Crystal & Symmetry & Theory & Result \\
\hline
NbF$_4$ & I4/mmm & optB86b-vdW & volume of the unit cell 131.8 Å³; number of formula units Z 2 \\
Ba2NiP3 & P21/c & r2SCAN & volume of the unit cell 578.9 Å³; number of atoms in the cell 24 \\
MoScBa$_2$O$_6$ & I4/mmm & r²SCAN+U & volume of the unit cell (20 atoms) 275.6 Å³ \\
LiNaMoO4 & I-4 & r2SCAN & volume of the unit cell (Z = 2) 223.3 Å³ \\